Computed values

Ti2CrRh [P4/mmm] was studied in r2SCAN meta-GGA, where its energy above the convex hull equals 30 meV per atom, its atomization energy per atom equals 5.04 eV per atom, its Fermi-level density of states equals 0.49 per eV per atom, its Sommerfeld constant without mass enhancement equals 4.64 mJ/(mol K²) and its density equals 7.25 g/cm³.
Within r2SCAN meta-GGA, rhombohedral CaPdAu2 [R-3m, No. 166] is found to have an energy above the convex hull of 27 meV per atom, an atomization energy per atom of 3.89 eV per atom, a Fermi-level density of states of 0.29 per eV per atom, a Sommerfeld constant without mass enhancement of 2.76 mJ/(mol K²), a density of 11.25 g/cm³ and a heat of formation with spin-orbit effects included of -0.647 eV per atom.